DFT results

| crystal | symmetry | functional | remark | result |
|---|---|---|---|---|
| BaSr2Ca2F10 | I4/mmm | r2SCAN meta-GGA | - | magnetic moment 0.00 μB per formula unit |
| FeRu3Co2Ni2 | Fmm2 | r2SCAN meta-GGA | another spin order may be lower | total spin moment 9.75 μB per formula unit |
| HfMn3P2 | I4mm | AM05 | another spin order may be lower | magnetic moment 6.10 μB per formula unit |
| Na3ZnO(PO4) | P2_1 | r2SCAN meta-GGA | - | net magnetic moment 0.00 μB per formula unit |
| SrPtZn | Cmcm | r2SCAN meta-GGA | - | net magnetic moment 0.00 μB per formula unit |
| PbSnO3 | R-3 | r²SCAN+rVV10 | - | magnetic moment 0.00 μB/formula unit |
| CsIF2 | P4/mmm | r²SCAN+rVV10 | - | total magnetic moment per formula unit 0.00 μB |
| BaSrErSbO6 | Cm | r²SCAN+rVV10 | 4f moments left out | total magnetic moment per formula unit 0.00 μB |
| EuB2C2 | I4/mcm | r2SCAN meta-GGA | - | total spin moment per formula unit 0.00 μB |
| BaSr3Hf4Ge4O20 | P2 | r2SCAN meta-GGA | - | magnetic moment per formula unit 0.00 μB |
| ScB3S6 | P321 | r²SCAN+rVV10 | - | net magnetic moment 0.00 μB/formula unit |
| HgHfF6 | P4_2/m | HSE06 hybrid DFT | - | net magnetic moment 0.00 μB per formula unit |
| Co2Pt2NiAl5 | Amm2 | DFT (PBEsol) | another spin order may be lower | total spin moment per formula unit 0.59 μB |
| Na2Ti2Sb2O | I4/mmm | BEEF-vdW | in its own antiferromagnetic order | net magnetic moment 0.00 μB/formula unit |
| BaRe2P2 | I4/mmm | DFT (PBEsol) | - | magnetic moment 0.00 μB per formula unit |
| Cs2ReBr5Cl | I4mm | r²SCAN+rVV10 | - | total magnetic moment 0.00 μB per formula unit |
| AuO | C2/m | r2SCAN meta-GGA | - | total magnetic moment per formula unit 0.00 μB |
| AuAsTe | C2/c | r²SCAN+rVV10 | - | magnetic moment per formula unit 0.00 μB |
| BaLaMgRuO6 | F-43m | r2SCAN meta-GGA | - | magnetic moment 0.00 μB per formula unit |
| TlBaScBr6 | P321 | r²SCAN+rVV10 | - | magnetic moment per formula unit 0.00 μB |
| NaZn4SbAs2 | R-3m | r2SCAN meta-GGA | - | total magnetic moment per formula unit 0.00 μB |
| Ca4ZrN3 | R-3m | r2SCAN meta-GGA | - | magnetic moment per formula unit 0.00 μB |
| Mn2Ga2S5 | P-3m1 | r²SCAN+rVV10 | - | total magnetic moment per formula unit 0.00 μB |
| W2CoAl5 | P4/mmm | DFT (PBEsol) | another spin order may be lower | total spin moment 1.61 μB/formula unit |